Calculated properties

| Crystal | Space group | Theory | Result | lab value |
|---|---|---|---|---|
| Ni1 O4 Pt1 | Cmmm, No. 65 | r2SCAN+U | C$_{v}$(50 K) 12.0 J/(mol K); C$_{v}$(100 K) 40.2 J/(mol K); C$_{v}$(200 K) 83.4 J/(mol K); C$_{v}$(298 K) 108.6 J/(mol K); C$_{v}$(600 K) 136.8 J/(mol K); C$_{v}$(1000 K) 144.6 J/(mol K) | - |
| tungsten sulfoselenide (WSeS) | P$\bar{3}$m1, No. 164 | r2SCAN+rVV10 | C$_{v}$(50 K) 12.6 J/(mol K); C$_{v}$(100 K) 34.2 J/(mol K); C$_{v}$(200 K) 57.9 J/(mol K); C$_{v}$(298 K) 66.3 J/(mol K); C$_{v}$(600 K) 72.6 J/(mol K); C$_{v}$(1000 K) 74.1 J/(mol K) | - |
| Mo2 Nb1 Te6 | C2/m, No. 12 | r2SCAN+rVV10 | E_above_hull 91 meV/atom; cohesive energy (E$_{coh}$) 4.05 eV atom⁻¹; density of states at the Fermi energy 0.06 per eV per atom; band value of the electronic specific heat coefficient 1.26 mJ/(mol K²); crystallographic density D$_{x}$ 7.29 g/cm3; formation energy E$_{f}$ calculated with spin–orbit coupling (SOC) -0.289 eV atom⁻¹ | - |
| ZrTi2Ag | P4/mmm | DFT (r2SCAN) | E_above_hull 117 meV/atom; cohesive energy (E$_{coh}$) 4.43 eV atom⁻¹; density of states at the Fermi energy 0.73 per eV per atom; band value of the electronic specific heat coefficient 6.92 mJ/(mol K²); crystallographic density D$_{x}$ 6.51 g/cm3 | - |
| Au1 Ba1 Ge1 Sn2 | I4mm, No. 107 | DFT (r2SCAN) | E_above_hull 22 meV/atom; cohesive energy (E$_{coh}$) 3.69 eV atom⁻¹; density of states at the Fermi energy 0.20 per eV per atom; band value of the electronic specific heat coefficient 2.35 mJ/(mol K²); crystallographic density D$_{x}$ 8.09 g/cm3; formation energy E$_{f}$ calculated with spin–orbit coupling (SOC) -0.530 eV atom⁻¹ | - |
| Ba2 Ni1 Zn1 | R3m, No. 160 | PBEsol+DMFT at 600 K with a fixed double counting | magnetic-ion contribution to the states at the poorer edge of the DMFT gap (0 if there is no gap or a wide band sets it) 0.00 %; electronic heat capacity coefficient by DMFT 5.2 mJ/(mol K²) | - |
| Ba1 Na1 O8 Ru2 | C2/m, No. 12 | DFT (r2SCAN) | E_above_hull 73 meV/atom; cohesive energy (E$_{coh}$) 4.64 eV atom⁻¹; density of states at the Fermi energy 0.38 per eV per atom; band value of the electronic specific heat coefficient 10.8 mJ/(mol K²); crystallographic density D$_{x}$ 4.15 g/cm3 | - |
| Y3ScAu2 | Pmc21 | DFT (r2SCAN) | E_above_hull 47 meV/atom; cohesive energy (E$_{coh}$) 4.55 eV atom⁻¹; density of states at the Fermi energy 0.87 per eV per atom; band value of the electronic specific heat coefficient 12.30 mJ/(mol K²); crystallographic density D$_{x}$ 7.75 g/cm3; formation energy E$_{f}$ calculated with spin–orbit coupling (SOC) -0.711 eV atom⁻¹ | - |
| Al2 Fe1 Si1 | P6$_{3}$/mmc, No. 194 | PBEsol+DMFT | electronic specific heat coefficient C$_{el}$/T 3.696 mJ/(mol K²) | - |
| dhcp copper (Cu) | - | PET-OMAD-S (machine-learned potential) | S(298.15 K) 31.99 J/(mol K) | Cu (fcc, Fm-3m): standard entropy = 33.3 J/(mol K) (298 K) |
| C3 Cr1 Ta1 W2 | R3m, No. 160 | PBEsol+DMFT | electronic specific heat coefficient C$_{el}$/T 11.235 mJ/(mol K²) | - |
| Mg6Cu16Si7-type Zr$_{6}$Ni$_{16}$Ge$_{7}$ | - | DFT (r2SCAN) | vibrational entropy S$_{vib}$ at T = 50 K 49 J/(mol K); vibrational entropy S$_{vib}$ at T = 100 K 238 J/(mol K); vibrational entropy S$_{vib}$ at T = 200 K 606 J/(mol K); vibrational entropy S$_{vib}$ at T = 298 K 864 J/(mol K); vibrational entropy S$_{vib}$ at T = 600 K 1351 J/(mol K); vibrational entropy S$_{vib}$ at T = 1000 K 1717 J/(mol K) | - |
| strontium metaniobate (SrNb2O6) | C2/m, No. 12 | DFT (r2SCAN) | vibrational entropy S$_{vib}$ at T = 50 K 13.5 J/(mol K); vibrational entropy S$_{vib}$ at T = 100 K 49.5 J/(mol K); vibrational entropy S$_{vib}$ at T = 200 K 124.2 J/(mol K); vibrational entropy S$_{vib}$ at T = 298 K 186.3 J/(mol K); vibrational entropy S$_{vib}$ at T = 600 K 319.5 J/(mol K); vibrational entropy S$_{vib}$ at T = 1000 K 428.4 J/(mol K) | SrNb2O6 (P21/c): standard entropy = 173.9 J/(mol K) (298.15 K, low-temperature heat capacity) |
| nickel disilicide (NiSi2) | Fm$\bar{3}$m, No. 225 | r2SCAN, harmonic | r2SCAN vibrational entropy at 298 K 62.7 J/(mol K); highest Γ-point phonon frequency without LO-TO splitting (r2SCAN) 338 cm^-1; r2SCAN most negative phonon frequency (0 if no imaginary modes) 0 cm^-1; r2SCAN frequency of the lowest optical mode at Γ (negative values denote imaginary frequencies) 319 cm^-1; mean vibrational frequency from the r²SCAN functional 283 cm^-1; DFT-r2SCAN zero point energy 52.7 meV/atom | standard entropy = 65.3 J/(mol K) (298 K) |
| Co1 Si1 Sm1 | P4/nmm, No. 129 | PBEsol+DMFT | electronic specific heat coefficient C$_{el}$/T 7.638 mJ/(mol K²) | - |
| Ga1 S2 | P$\bar{1}$, No. 2 | r2SCAN+rVV10 | vibrational entropy S$_{vib}$ at T = 50 K 11.4 J/(mol K); vibrational entropy S$_{vib}$ at T = 100 K 30.3 J/(mol K); vibrational entropy S$_{vib}$ at T = 200 K 63.6 J/(mol K); vibrational entropy S$_{vib}$ at T = 298 K 88.5 J/(mol K); vibrational entropy S$_{vib}$ at T = 600 K 137.4 J/(mol K); vibrational entropy S$_{vib}$ at T = 1000 K 174.9 J/(mol K) | - |